MgCdZn₂S₄ (Pm) by PBEsol → unit-cell volume (8 atoms) 170.9 Å³
Ba₂In₇Ge (P-4m2) by r²SCAN → volume of the conventional unit cell (10 atoms) 296.4 Å³, volume per atom 29.64 Å³
Sc2GeSe (C2/m) by HSEsol → unit cell volume 161.9 Å³, number of atoms in the cell 8, volume per atom 20.23 Å³
Li5PS (P4/mmm) by LDA → cell volume (Z = 1) 94.37 Å³
rock-salt LaSe (Fm-3m) by r²SCAN → conventional cell volume 227.7 Å³, number of atoms in the cell 8
Sc2TiIr5B2 (P4/mbm) by PBEsol → unit-cell volume 268.0 Å³, number of formula units Z 2
α-Fe by EAM (force field) → cell volume (2 atoms) 23.28 Å³
Sn2TiZrO6 (P4/mmm) by PBEsol → conventional cell volume 129.4 Å³, number of formula units Z 1, volume per atom 12.94 Å³
CaMg₇Pd (P312) by r²SCAN → unit cell volume 198.8 Å³, number of atoms in the cell 9
perovskite RbMnF₃ by r²SCAN (remark: not the ground state) → unit cell volume (Z = 1) 75.80 Å³, volume per atom 15.16 Å³
FeIr₂Sn₃ (Cmmm) by PBE → unit cell volume 240.3 Å³, number of formula units Z 2
Co₃N (P6₃22) by optB86b-vdW → unit cell volume (Z = 2) 75.28 Å³
TlTeH (P-1) by r²SCAN+rVV10 (remark: doubtful: it relaxed to a cell whose proportions differ from the given one's by over 8%) → unit-cell volume 178.0 Å³, number of atoms in the cell 6
Co₄Cu₃ (I4/mmm) by PBEsol → volume of the conventional unit cell 151.2 Å³, number of atoms in the cell 14
Sc5Mn2Al4 (Pbam) by r²SCAN → volume of the unit cell 416.5 Å³, number of atoms in the cell 22
MgMnCu4Zn2 (P4/mmm) by r²SCAN → cell volume (Z = 1) 105.6 Å³